First-principles data

compound, space group, system, method, remark, result
As2CuLaZn, #156, -, HSE06, -, calculated Eg 0.46 eV
AuBiSb2, #12, -, r²SCAN+rVV10, -, width of the photon-energy range with hyperbolic dispersion 0.00 eV; mean imaginary part of the interband dielectric function from 800 to 2500 nm 69
Ru5ZnZr6, #71, -, r2SCAN, -, color coordinate L* 76; CIELAB red-green coordinate a* 2; b* value 2; C* value in CIELAB color space 3
Ti6ZnAs2, P31m, "neutral As vacancy, 54-atom cell", r2SCAN, -, density of states within about 0.4 eV of the Fermi energy 0.797 states/eV per atom
double-layer Cr3Se4, -, -, r²SCAN+rVV10, -, layer-breathing force constant per unit area (Kz) 56.7 GPa/nm; interfacial shear stiffness 19.0 GPa/nm; spacing between the closest atomic planes of the two layers 3.013 angstrom
ordered ZnSe0.5S0.5, #115, -, r2SCAN, -, frequency of the strongest Raman-active phonon 205 cm⁻¹; percent area of the most intense Raman band 63; Raman efficiency of the strongest peak 48 ×10⁻⁹ per cm per sr; Raman efficiency (total) 75 ×10⁻⁹ per cm per sr; orientationally averaged clamped-ion permittivity 5.91
MgNiPt2, P4/mmm, -, r2SCAN, "metallic, and in good metals electrons carry most of the heat", "ratio of bulk modulus to shear modulus 2.22; longitudinal acoustic velocity 4.57 km s⁻¹; transverse acoustic velocity 2.43 km s⁻¹; average sound velocity 2.71 km s⁻¹; T_Debye 334 K; κL,min 0.90 W/m-K"
Sc3YZn2, #26, -, r2SCAN, -, N(EF) 0.44 per eV per atom
CaY2Au3In3, Amm2, -, r2SCAN, -, stiffness matrix element C44 45.4 GPa; stiffness matrix element C55 56.9 GPa; stiffness matrix element C66 52.2 GPa
CoNb7, #229, -, PET-OMat-S (machine-learned potential), -, shear modulus (VRH average) 32.38 GPa; E_Hill 91.58 GPa; elastic tensor component C11 260.7 GPa; elastic tensor component C12 136.3 GPa; elastic tensor component C44 20.24 GPa; ν (Hill average) 0.414
AsZr2, #129, -, r2SCAN, -, E_form -1.00 eV per atom
titanite-type AlCaO5Ta, -, -, r2SCAN, -, cohesion energy calculated with SO coupling 6.74 eV per atom